Calculated properties

Task: estimate the r2SCAN result for Ba3MgRu2O9 (#164).
Answer: average vibrational frequency of the barium atoms 115 1/cm, average vibrational frequency of the magnesium atoms 290 1/cm, average vibrational frequency of the ruthenium atoms 261 1/cm and average vibrational frequency of the oxygen atoms 398 1/cm